Computed values

* calcium oxide (100) (Fm-3m)/tin dioxide (100) (P4_2/mnm) stack: r2SCAN+rVV10 with HSE06 band edges VBM of CaO relative to SnO2 2.58 eV, CBM of CaO relative to SnO2 5.04 eV
* gallium nitride (10-10) (P6_3mc)/zirconia(101) (P4_2/nmc) stack, fit 2: r2SCAN+rVV10 with HSE06 band edges VBM of GaN relative to ZrO2 2.05 eV, CBM of GaN relative to ZrO2 -0.444 eV; vs observed: the interface of GaN with ZrO2: valence band offset 1 eV (GaN's edge is the higher, film, ZrO2 by atomic layer deposition, XPS), conduction band offset 1.2 eV (ZrO2's edge is the higher, film, ZrO2 by atomic layer deposition, XPS)
* rubidium manganese fluoride (111) (Pm-3m)/Cu2CdSiS4(110) (Pmn2_1) stack: r2SCAN+rVV10 with HSE06 band edges VBM of RbMnF3 relative to Cu2CdSiS4 -1.64 eV, CBM of RbMnF3 relative to Cu2CdSiS4 1.49 eV
* gallium arsenide (100) (F-43m)/Hg2GeSe4(001) (I-4) stack: r2SCAN+rVV10 with HSE06 band edges VBM of GaAs relative to Hg2GeSe4 1.48 eV, CBM of GaAs relative to Hg2GeSe4 1.66 eV
* calcium oxide (100) (Fm-3m)/sodium hydride (100) (Fm-3m) stack: r2SCAN+rVV10 with HSE06 band edges VBM of CaO relative to NaH -0.422 eV, CBM of CaO relative to NaH -0.00604 eV
* R3m BaTiO3(11-20) on Pnma La2TiO5(001): r2SCAN+rVV10 with HSE06 band edges VBM of BaTiO3 relative to La2TiO5 0.43 eV, CBM of BaTiO3 relative to La2TiO5 -1.00 eV
* lead fluoride (111) (Fm-3m)/lead sulfide (111) (Fm-3m) stack: r2SCAN+rVV10 with HSE06 band edges VBM of PbF2 relative to PbS -3.46 eV, CBM of PbF2 relative to PbS 1.52 eV
* thallium bromide (100) (Pm-3m)/NdSF(001) (P4/nmm) stack: r2SCAN+rVV10 with HSE06 band edges (remark: 4f levels left out) VBM of TlBr relative to NdSF 1.27 eV, CBM of TlBr relative to NdSF 1.07 eV
* barium zinc oxysulfide (010) (Cmcm)/aluminum antimonide (100) (F-43m) stack, fit 2: r2SCAN+rVV10 with HSE06 band edges VBM of BaZnOS relative to AlSb -2.22 eV, CBM of BaZnOS relative to AlSb -0.397 eV
* Fm-3m CeO2(110) on F-43m CdTe(110): r2SCAN+rVV10 with HSE06 band edges VBM of CeO2 relative to CdTe -2.16 eV, CBM of CeO2 relative to CdTe 0.0267 eV
* gallium antimonide (111)A (F-43m)/barium bromide (001) (Pnma) stack: r2SCAN+rVV10 with HSE06 band edges VBM of GaSb relative to BaBr2 3.18 eV, CBM of GaSb relative to BaBr2 -1.40 eV
* molybdenum diselenide (0001) (P6_3/mmc)/CdZnTe2(100) (P-4m2) [zincblende (110)] stack: r2SCAN+rVV10 with HSE06 band edges VBM of MoSe2 relative to CdZnTe2 -0.0312 eV, CBM of MoSe2 relative to CdZnTe2 -0.159 eV
* calcium fluoride (111) (Fm-3m)/lanthanum bromide (10-10) (P6_3/m) stack: r2SCAN+rVV10 with HSE06 band edges VBM of CaF2 relative to LaBr3 -1.74 eV, CBM of CaF2 relative to LaBr3 3.35 eV
* boron suboxide (0001) (R-3m)/silicon(100) (Fd-3m) stack, fit 2: r2SCAN+rVV10 with HSE06 band edges VBM of B6O relative to Si -1.88 eV, CBM of B6O relative to Si -0.187 eV
* silver gallium selenide (110) (I-42d)/barium titanate (110) (P4mm) stack: r2SCAN+rVV10 with HSE06 band edges VBM of AgGaSe2 relative to BaTiO3 2.73 eV, CBM of AgGaSe2 relative to BaTiO3 0.831 eV
* barium orthoplumbate (001) (I4/mmm)/GST(0001) (P-3m1) stack: r2SCAN+rVV10 with HSE06 band edges VBM of Ba2PbO4 relative to Ge2Sb2Te5 -1.85 eV, CBM of Ba2PbO4 relative to Ge2Sb2Te5 0.231 eV
* SrSi6N8(010) (Imm2)/indium borate (10-14) (R-3c) stack: r2SCAN+rVV10 with HSE06 band edges VBM of SrSi6N8 relative to InBO3 1.84 eV, CBM of SrSi6N8 relative to InBO3 1.52 eV
* Pbcm TlF(100) on P63mc GaN(11-20): r2SCAN+rVV10 with HSE06 band edges VBM of TlF relative to GaN -0.58 eV, CBM of TlF relative to GaN -0.29 eV
* InGaSb2(100) (P-4m2) [zincblende (110)]/CdZnTe2(112) (P-4m2) [zincblende (110)] stack, fit 4: r2SCAN+rVV10 with dielectric-dependent hybrid r2SCAN band edges (remark: not checked against measurements) VBM of InGaSb2 relative to CdZnTe2 0.93 eV, CBM of InGaSb2 relative to CdZnTe2 -0.82 eV
* Na3AgO2(001) (Ibam)/BST50(110) (I4mm) [perovskite (100)] stack: r2SCAN+rVV10 with HSE06 band edges VBM of Na3AgO2 relative to BaSrTi2O6 0.306 eV, CBM of Na3AgO2 relative to BaSrTi2O6 -0.704 eV
* F-43m SiC(110) on F-43m BN(110): r2SCAN+rVV10 with HSE06 band edges VBM of SiC relative to BN 1.05 eV, CBM of SiC relative to BN -2.52 eV
* sodium yttrium sulfide (0001) (R-3m)/Ag2BaS2(0001) (P-3m1) stack: r2SCAN+rVV10 with HSE06 band edges VBM of NaYS2 relative to Ag2BaS2 -1.04 eV, CBM of NaYS2 relative to Ag2BaS2 0.15 eV
* gadolinium indate (10-10) (P6_3cm)/Ag2GeS3(010) (Cmc2_1) stack: r2SCAN+rVV10 with HSE06 band edges (remark: 4f levels left out) VBM of GdInO3 relative to Ag2GeS3 -1.67 eV, CBM of GdInO3 relative to Ag2GeS3 0.25 eV
* strontium pyroniobate (010) (Cmc2_1)/strontium titanate (110) (Pm-3m) stack: r2SCAN+rVV10 with HSE06 band edges VBM of Sr2Nb2O7 relative to SrTiO3 -0.725 eV, CBM of Sr2Nb2O7 relative to SrTiO3 -0.00863 eV
* lithium fluoride (100) (Fm-3m)/Ba2NF(10-14) (R-3m) stack: r2SCAN+rVV10 with HSE06 band edges VBM of LiF relative to Ba2NF -5.67 eV, CBM of LiF relative to Ba2NF 4.34 eV
* copper aluminum diselenide (110) (I-42d)/rubidium selenide (110) (Fm-3m) stack: r2SCAN+rVV10 with HSE06 band edges VBM of CuAlSe2 relative to Rb2Se 0.359 eV, CBM of CuAlSe2 relative to Rb2Se 0.0379 eV
* aluminum arsenide (110) (F-43m)/Na2HgO2(110) (I4/mmm) stack: r2SCAN+rVV10 with HSE06 band edges VBM of AlAs relative to Na2HgO2 2.65 eV, CBM of AlAs relative to Na2HgO2 1.84 eV